DFT results

Hf2ReGa (space group P4/mmm) by r²SCAN -> unit-cell volume (4 atoms) 71.04 Å³, volume per atom 17.76 Å³
NbSiTe (space group P4/nmm) by r²SCAN -> unit-cell volume 130.3 Å³, number of atoms in the cell 6
Ta₂NiS₆ (space group Cmc2₁) by r²SCAN+rVV10 -> unit-cell volume 693.7 Å³, number of atoms in the cell 36
NaYbP₂S₆ (space group P1̄) by MS2 -> unit-cell volume (Z = 2) 449.6 Å³
Ti₂Nb₂CN₃ (space group Amm2) by GGA-PBEsol -> unit-cell volume (Z = 2) 164.9 Å³
GeAlSbSe (space group P3m1) by PBEsol+D3(BJ) -> unit-cell volume 102.0 Å³, number of formula units Z 1
MgCd₂Nd (space group Fm3̄m) by MACE-MPA-0 (machine-learned potential) -> unit-cell volume 395.8 Å³, number of atoms in the cell 16, volume per atom 24.74 Å³
Cd3HgTeS3 (space group Cm) by Stillinger-Weber (force field) -> unit-cell volume 431.3 Å³, number of formula units Z 2, volume per atom 26.95 Å³
Pb₂CdI₆ (space group P3̄1m) by rev-vdW-DF2 -> unit-cell volume (Z = 1) 369.2 Å³, volume per atom 41.02 Å³
Be₂SnSiAs₄ (space group Pc) by r²SCAN -> unit-cell volume 329.0 Å³, number of formula units Z 2
TlGa₁₃Te₂₀ (space group R3) by r²SCAN+rVV10 -> unit-cell volume (hexagonal axes, Z = 3) 3222 Å³, volume per atom 31.59 Å³
Ti₈CoAl₂ (space group Immm) by r²SCAN -> unit-cell volume (22 atoms) 360.6 Å³